Within r2SCAN, SnZnF6 (#225) is found to have a calculated band-gap energy of 4.4 eV. AlTe (#166) was studied in HSE06, where its calculated band-gap energy equals 1.6 eV. Within HSE06, RbAuPo (Pmma) is found to have a calculated band-gap energy of 1.3 eV. Experimentally, unstrained PbLi2GeS4 (tetragonal, I-42m) has a band gap of 2.41 eV. Within vdW-DF3-opt2, PbLi2GeS4 (#121) (lattice fixed to that of Li2PbGeSe4) is found to have a calculated band-gap energy of 2.0 eV. CoPbBaGe2 (#107) was studied in HSE06, where its calculated band-gap energy equals 0.0 eV. Within HSE06, Na2HgI4 (Fd-3m) is found to have a calculated band-gap energy of 2.2 eV. Co2Zr2TiHfSi6 (#8) was studied in LDA, where its calculated band-gap energy equals 0.0 eV. Within HSE06, TaTlS2 (#194) is found to have a calculated band-gap energy of 0.0 eV. Within HSE06+D3, C4Cl6 (#12) (at a pressure of 1.5 GPa) is found to have a calculated band-gap energy of 5.5 eV. VTaSnS6 (#162) was studied in r2SCAN+D3(BJ) (remark: not the ground state), where its calculated band-gap energy equals 0.0 eV. Within HSE06, MgSnPb2Te4 (#2) is found to have a calculated band-gap energy of 0.7 eV. Within HSE06+D3(BJ), N2Se3O2 (C2/c) is found to have a calculated band-gap energy of 1.2 eV.